Computed values

- Pb4S3Se in Pm-3m, no. 221: GGA-PBE unit cell volume (8 atoms) 222.6 Å³
- AlBNP in P3m1, no. 156: PET-MAD-S 1.6 (machine-learned potential) unit cell volume (Z = 1) 45.94 Å³
- MoNbPd in P4/nmm, no. 129: HSE unit cell volume (6 atoms) 96.06 Å³
- Pt3Sc in R-3m, no. 166: r²SCAN unit cell volume (hexagonal axes, 48 atoms) 759.4 Å³, volume per atom 15.82 Å³
- Ag6Nb2Ta in R-3m, no. 166: SOGGA unit cell volume (hexagonal axes) 443.9 Å³, number of atoms in the cell 27
- C2NbTa in P-6, no. 174: PET-OMat-S (machine-learned potential) unit cell volume 148.4 Å³, number of atoms in the cell 12, volume per atom 12.37 Å³
- spinel Fe2MnO4 in Fd-3m, no. 227: GGA-PBE (remark: not the ground state; doubtful) unit cell volume (56 atoms) 612.1 Å³
- GeS2Se2Sn in Cm, no. 8: PBE+D3(BJ) unit cell volume 539.0 Å³, number of atoms in the cell 24
- Dy2Ni6Tl3 in R-3c, no. 167: GGA-PBE unit cell volume (hexagonal axes) 1147 Å³, number of atoms in the cell 66
- Co2FeGa in Fm-3m: r²SCAN unit cell volume (Z = 4) 182.4 Å³
- HfSb in P4/nmm: PET-OMat-S (machine-learned potential) unit cell volume (4 atoms) 92.53 Å³
- Ti3FeIr2 in P4/mmm: r2SCAN+rVV10 unit cell volume 84.34 Å³, number of formula units Z 1
- alpha-cobalt in P6_3/mmc, no. 194: GGA-PBEsol unit cell volume 20.64 Å³, number of atoms in the cell 2
- Cu in Fm-3m: r²SCAN unit cell volume (4 atoms) 45.76 Å³
- InMg6Se7Te7Zn7 in P1, no. 1: HSEsol unit cell volume 1534 Å³, number of formula units Z 2
- Pb3SnO4 in Imma: rev-vdW-DF2 unit cell volume (32 atoms) 637.9 Å³